Simulation summary

cubic perovskite barium metasilicate | LDA | bulk modulus B0 216 GPa
GaAlSb2 (Pmn2_1, no. 31) | PBEsol | bulk modulus B0 53 GPa
CuHgInTe3 (C222_1, no. 20) | r2SCAN+rVV10 | bulk modulus B0 49 GPa
K2MnF4 (I4/mmm) | r2SCAN+U | bulk modulus B0 49 GPa